[AMSET without the carriers' screening of phonons (r2SCAN's bands fitted to HSE06's, with spin-orbit coupling)] Bi2Mg4O9 [P-3c1]: n-type carrier mobility at 900 K computed with AMSET = 14 cm²/(V s), peak n-type thermoelectric power factor S²σ at 900 K from AMSET = 2.7 μW/(cm K²), Seebeck coefficient calculated with AMSET at 900 K and an electron concentration of 10¹⁹ cm⁻³ = -289 uV/K, maximum figure of merit zT under electron doping at 900 K using an assumed lattice thermal conductivity = 0.21, AMSET electron mobility along the second-best axis at 900 K = 14 cm²/(V s), intrinsic electron–polar-phonon scattering rate at 900 K = 297.7 per ps
[mBJ] Mg6TiO8 [Fm-3m] (remark: doubtful): m_e* = 4.73 m_0
[r2SCAN + spin-orbit coupling] Ge3TeSe2 [P21/m], holes (remark: The undoped crystal's own electrons and holes change the coefficient by 10 μV/K or more up to 10¹⁸ per cm³ at 300 K, up to 10¹⁹ at 600 K and up to 10²⁰ at 900 K, and the second set's often at heavier doping and lower temperature too. Those values, of which some even have their sign reversed, hang on the gap, and on giving electrons and holes the same relaxation time. r2SCAN usually makes a gap too narrow. HSE06 gives these bands a gap of 0.42 eV): Seebeck coefficient at 900 K and a carrier concentration of 1e+18 cm⁻³ = -111 uV/K, Seebeck coefficient at 900 K and a carrier concentration of 1e+20 cm⁻³ = 159 uV/K, Seebeck coefficient at 900 K and a carrier concentration of 1e+21 cm⁻³ = 63 uV/K
[DFT (r2SCAN)] Sc17SnSe18S18 [P1]: energy relative to competing phases = 83 meV/atom